r2SCAN run on Ba2Pt3AgZn4 (space group P-4m2) (remark: metallic, and in good metals electrons carry most of the heat) finished: bulk over shear modulus = 3.73, longitudinal sound speed = 3.38 km/s, transverse sound speed = 1.50 km/s, mean sound speed = 1.70 km/s, Debye temperature = 183 K, minimum lattice thermal conductivity = 0.46 W/(m K)
r2SCAN run on PdHfF6 (space group R-3) finished: bulk over shear modulus = 0.77, longitudinal sound speed = 2.56 km/s, transverse sound speed = 1.76 km/s, mean sound speed = 1.92 km/s, Debye temperature = 231 K, minimum lattice thermal conductivity = 0.55 W/(m K)
r2SCAN run on V2W2Mo3 (space group C2/m) (remark: metallic, and in good metals electrons carry most of the heat) finished: bulk over shear modulus = 2.34, longitudinal sound speed = 5.91 km/s, transverse sound speed = 3.08 km/s, mean sound speed = 3.45 km/s, Debye temperature = 416 K, minimum lattice thermal conductivity = 1.1 W/(m K)
r2SCAN run on LaPt4Cu (space group P-6m2) (remark: metallic, and in good metals electrons carry most of the heat) finished: bulk over shear modulus = 3.00, longitudinal sound speed = 4.15 km/s, transverse sound speed = 1.99 km/s, mean sound speed = 2.24 km/s, Debye temperature = 254 K, minimum lattice thermal conductivity = 0.66 W/(m K)
r2SCAN run on LaYO2Se (space group P21/m) finished: bulk over shear modulus = 2.33, longitudinal sound speed = 4.84 km/s, transverse sound speed = 2.53 km/s, mean sound speed = 2.83 km/s, Debye temperature = 309 K, minimum lattice thermal conductivity = 0.74 W/(m K)
r2SCAN+rVV10 run on Sr3SbN (space group P63/mmc) finished: bulk over shear modulus = 2.14, longitudinal sound speed = 3.55 km/s, transverse sound speed = 1.91 km/s, mean sound speed = 2.13 km/s, Debye temperature = 208 K, minimum lattice thermal conductivity = 0.44 W/(m K)
r2SCAN run on CaPt2 (space group P63/mmc) (remark: metallic, and in good metals electrons carry most of the heat) finished: bulk over shear modulus = 2.74, longitudinal sound speed = 4.12 km/s, transverse sound speed = 2.04 km/s, mean sound speed = 2.29 km/s, Debye temperature = 257 K, minimum lattice thermal conductivity = 0.65 W/(m K)
r2SCAN run on Ni6Zn2C (space group P4/mmm) (remark: metallic, and in good metals electrons carry most of the heat) finished: bulk over shear modulus = 2.29, longitudinal sound speed = 6.08 km/s, transverse sound speed = 3.20 km/s, mean sound speed = 3.57 km/s, Debye temperature = 484 K, minimum lattice thermal conductivity = 1.4 W/(m K)